Computed values

* B2 La1 Ni2 (C2/c): DFT-r2SCAN interband ε_2 at 3 eV 11, interband ε_2 at 5 eV 8.1
* TaCrCoPt (P2/m): PET-OMat-S (machine-learned potential) mean atomic volume 13.9 Å3/atom